| formula | symmetry | theory | remark | magnetic moment [μB/atom] |
|---|---|---|---|---|
| K2NaTlBi2 | Ibam | r2SCAN+rVV10 | - | 0.00 |
| hexagonal Ni$_{3}$H (nickel hydride) | P6$_{3}$22 | DFT (r2SCAN) | - | 0.41 |
| monoclinic Si$_{4}$As$_{2}$S$_{11}$ | C2 | DFT (r2SCAN) | - | 0.00 |
| CaHf(BO3)2 | Pmn21 | DFT (PBE) | - | 0.00 |
| fcc elemental gallium | - | DFT (r2SCAN) | - | 0.00 |
| tetragonal YRh$_{2}$Si$_{2}$ (yttrium rhodium silicide) | I4/mmm | DFT (r2SCAN) | - | 0.00 |
| monoclinic V$_{3}$Tc$_{2}$F$_{15}$ (vanadium technetium fluoride) | C2 | r2SCAN+U | - | 0.10 |
| Hg3Sb2S6 | C2/m | r2SCAN+rVV10 | - | 0.00 |
| tetragonal NaNi$_{2}$As$_{2}$ (sodium nickel arsenide) | I4/mmm | DFT (r2SCAN) | - | 0.00 |
| TbPd2Ge2 | I4/mmm | DFT (r2SCAN) | 4f moments left out | 0.00 |
| Li3Zn2SbO6 | C2/m | DFT (r2SCAN) | - | 0.00 |
| orthorhombic Cs$_{2}$HgCl$_{4}$ (caesium tetrachloromercurate) | Ama2 | r2SCAN+rVV10 | - | 0.00 |
| tetragonal Li$_{3}$Mn$_{3}$CN$_{2}$ | P4/nmm | DFT (r2SCAN) | - | 0.00 |
| triclinic ZrTeI | P$\bar{1}$ | r2SCAN+rVV10 | the magnetic order is undecided | 0.00 |
| 2H-CdI2 | P-3m1 | rev-vdW-DF2 | - | 0.00 |
| tetragonal ordered Mg$_{0.5}$Cd$_{0.5}$Pd | P4/mmm | DFT (r2SCAN) | - | 0.00 |